When trigonal CGeSi (space group P-3m1) is calculated with GFN1-xTB (tight binding), the unit cell volume (6 atoms) is 101.9 Å³ and the volume per atom is 16.98 Å³.